Simulation summary

SrCaYRuO6 (No. 7) was studied in r²SCAN, where its site magnetic moment (max.) equals 1.60 μ_B, its μ_0M_s equals 0.00 T and its magnetic energy difference ΔE = E_other − E_FM (lowest-energy other order) equals -29 meV per magnetic atom.
LaNbV2Se5 (P21) was studied in r2SCAN+rVV10, where its site magnetic moment (max.) equals 2.37 μ_B, its μ_0M_s equals 0.00 T and its magnetic energy difference ΔE = E_other − E_FM (lowest-energy other order) equals -227 meV per magnetic atom.
Within r²SCAN, Er2LuC2 (No. 70) (remark: 4f moments left out; the magnetic order is undecided) is found to have a site magnetic moment (max.) of 0.05 μ_B, a μ_0M_s of 0.12 T and an absolute DOS spin polarization at E_F of 51 %.
Li2MnSiO4(O2) (No. 11) was studied in HSE06, where its site magnetic moment (max.) equals 2.62 μ_B, its μ_0M_s equals 0.00 T and its magnetic energy difference ΔE = E_other − E_FM (lowest-energy other order) equals -12 meV per magnetic atom.
Within r²SCAN, MoCo (P21/m) (remark: the magnetic order is undecided) is found to have a site magnetic moment (max.) of 1.93 μ_B, a μ_0M_s of 0.78 T, an absolute DOS spin polarization at E_F of 29 % and a magnetic energy difference ΔE = E_other − E_FM (lowest-energy other order) of 0.0 meV per magnetic atom.
Within revTPSS, CrVN2 (No. 164) is found to have a site magnetic moment (max.) of 0.85 μ_B, a μ_0M_s of 0.00 T, an absolute DOS spin polarization at E_F of 0.00 % and a magnetic energy difference ΔE = E_other − E_FM (lowest-energy other order) of -32 meV per magnetic atom.
Within r²SCAN, Yb2Cr2C3 (No. 12) (remark: the magnetic order is undecided) is found to have a site magnetic moment (max.) of 0.70 μ_B, a μ_0M_s of 0.00 T, an absolute DOS spin polarization at E_F of 0.00 % and a magnetic energy difference ΔE = E_other − E_FM (lowest-energy other order) of -2 meV per magnetic atom.
Within r²SCAN, MoNiIrSi2 (No. 6) (remark: the magnetic order is undecided) is found to have a site magnetic moment (max.) of 0.16 μ_B, a μ_0M_s of 0.00 T, an absolute DOS spin polarization at E_F of 0.00 % and a magnetic energy difference ΔE = E_other − E_FM (lowest-energy other order) of -2 meV per magnetic atom.
Ti5Co2AlC5 (No. 123) was studied in GGA-PBEsol, where its site magnetic moment (max.) equals 0.48 μ_B, its μ_0M_s equals 0.00 T, its absolute DOS spin polarization at E_F equals 0.00 % and its magnetic energy difference ΔE = E_other − E_FM (lowest-energy other order) equals -6 meV per magnetic atom.
RhVOF4 (No. 14) was studied in r2SCAN+U (remark: the magnetic order is undecided), where its site magnetic moment (max.) equals 1.54 μ_B, its μ_0M_s equals 0.28 T, its absolute DOS spin polarization at E_F equals 1 % and its magnetic energy difference ΔE = E_other − E_FM (lowest-energy other order) equals 0.0 meV per magnetic atom.
Co2UN2 (No. 141) was studied in r²SCAN (remark: the magnetic order is undecided), where its site magnetic moment (max.) equals 1.68 μ_B, its μ_0M_s equals 0.38 T, its absolute DOS spin polarization at E_F equals 95 % and its magnetic energy difference ΔE = E_other − E_FM (lowest-energy other order) equals -2 meV per magnetic atom.
Within r2SCAN+U, Cs3FeI3Br2F (No. 7) is found to have a site magnetic moment (max.) of 3.68 μ_B, a μ_0M_s of 0.00 T and a magnetic energy difference ΔE = E_other − E_FM (lowest-energy other order) of -5 meV per magnetic atom.
Within r²SCAN, MnScN2 (No. 14) is found to have a site magnetic moment (max.) of 3.28 μ_B, a μ_0M_s of 0.00 T and a magnetic energy difference ΔE = E_other − E_FM (lowest-energy other order) of -58.9 meV per magnetic atom.
Co7Ga3 (No. 12) was studied in r²SCAN, where its site magnetic moment (max.) equals 2.19 μ_B, its μ_0M_s equals 1.09 T, its absolute DOS spin polarization at E_F equals 32 % and its magnetic energy difference ΔE = E_other − E_FM (lowest-energy other order) equals 35 meV per magnetic atom.
orthorhombic lithium hexafluorovanadate(III) was studied in r2SCAN+U (remark: the magnetic order is undecided), where its site magnetic moment (max.) equals 1.53 μ_B, its μ_0M_s equals 0.23 T and its magnetic energy difference ΔE = E_other − E_FM (lowest-energy other order) equals 0.0 meV per magnetic atom.
WMn4Sn4 (C2/m) was studied in r²SCAN (remark: the magnetic order is undecided), where its site magnetic moment (max.) equals 3.89 μ_B, its μ_0M_s equals 0.04 T, its absolute DOS spin polarization at E_F equals 33 % and its magnetic energy difference ΔE = E_other − E_FM (lowest-energy other order) equals -47 meV per magnetic atom.